Ba6SSe3Te2 (C2/m), -0.8% biaxial strain in the (100) plane
functional: HSE06
first-shell Ba bond distance (max.): 3.473 Å
strain perpendicular to the (100) plane: 0.270 %